Simulation summary

Crystal; Space group; Method; Remark; Result
SnPbSSe; No. 160; PBEsol; -; "volume of the unit cell (hexagonal axes) 310.2 Å³; number of formula units Z 3; volume per atom 25.85 Å³"
PbCaZrTiO6; F-43m; PBEsol; -; "volume of the unit cell 511.1 Å³; number of atoms in the cell 40"
HfZr3S8; P-43m; PBEsol; -; "volume of the unit cell 239.1 Å³; number of atoms in the cell 12"
GaCoPdHf; No. 216; rMS-RPBEl; -; "volume of the unit cell (16 atoms) 242.7 Å³; volume per atom 15.17 Å³"
LaSn; I4/mmm; PBE; -; volume of the unit cell (16 atoms) 480.8 Å³
RuS2; No. 58; WC; -; "volume of the unit cell 90.46 Å³; number of formula units Z 2"
NbTaLi2O6; No. 146; r2SCAN; -; "volume of the unit cell (hexagonal axes) 334.8 Å³; number of formula units Z 3"
GaB3NP3; No. 6; PBEsol; -; volume of the unit cell (8 atoms) 94.25 Å³
Bi2HfBaO8; No. 12; mBEEF; -; "volume of the unit cell 392.1 Å³; number of formula units Z 2"
ordered Si0.5Ge0.5; No. 15; PET-MAD-S 1.6 (machine-learned potential); -; volume of the unit cell (16 atoms) 342.3 Å³
Ta3C2N; No. 40; r2SCAN; -; "volume of the unit cell 286.5 Å³; number of formula units Z 4"
MgGeCSe; No. 160; MACE-MPA-0 (machine-learned potential); -; volume of the unit cell (hexagonal axes, Z = 3) 243.1 Å³
NaAlH4; P21/c; r2SCAN; -; "volume of the unit cell 120.5 Å³; number of atoms in the cell 12"
RuP4; No. 20; r2SCAN+rVV10; -; "volume of the unit cell (Z = 4) 308.6 Å³; volume per atom 15.43 Å³"
W3Nb; No. 123; LDA; -; "volume of the unit cell 62.77 Å³; number of atoms in the cell 4"
PbCuLa; No. 194; PET-OMat-S (machine-learned potential); -; "volume of the unit cell 154.9 Å³; number of atoms in the cell 6"
LaBaNO; No. 8; r2SCAN; -; volume of the unit cell (8 atoms) 159.6 Å³
Sn15Pr4Sr; No. 123; r2SCAN; -; "volume of the unit cell 549.6 Å³; number of formula units Z 1"
InTl; No. 166; PBE; -; volume of the unit cell (hexagonal axes, Z = 3) 173.4 Å³
NiZrGe; No. 186; r2SCAN; -; "volume of the unit cell 95.28 Å³; number of atoms in the cell 6; volume per atom 15.88 Å³"
Rh2O3(II)-type Ga2O3; -; PBEsol; -; "volume of the unit cell (Z = 4) 188.9 Å³; volume per atom 9.445 Å³"
BaNaSb; No. 62; r2SCAN+rVV10; -; "volume of the unit cell 414.0 Å³; number of formula units Z 4; volume per atom 34.50 Å³"
Cu2SrO2; No. 141; rigid-ion Morse (force field); doubtful: it relaxed to a cell whose proportions differ from the given one's by over 8%; volume of the unit cell (Z = 4) 273.3 Å³
Sc2RuPt; P4/mmm; vdW-DF-cx; -; volume of the unit cell (Z = 1) 66.38 Å³
B2 ZnAu; No. 221; SevenNet-0 (machine-learned potential); -; "volume of the unit cell 32.76 Å³; number of formula units Z 1"
2H-WTe2; -; r2SCAN+D4; -; volume of the unit cell (6 atoms) 170.3 Å³
PbSiGe2; No. 8; PBEsol; -; "volume of the unit cell 622.1 Å³; number of atoms in the cell 24"
Ni7Cu5; P63; r2SCAN; -; volume of the unit cell (24 atoms) 261.1 Å³
InAu2Sb; No. 187; r2SCAN; -; "volume of the unit cell 91.64 Å³; number of formula units Z 1; volume per atom 22.91 Å³"
BiPd3Mg5; No. 193; PBE; -; "volume of the unit cell 349.0 Å³; number of atoms in the cell 18; volume per atom 19.39 Å³"
Bi3SbS6; No. 160; PBE+D3(BJ); -; "volume of the unit cell (hexagonal axes, 30 atoms) 749.6 Å³; volume per atom 24.99 Å³"
ZnTe; F-43m; LDA; -; volume of the unit cell (8 atoms) 218.7 Å³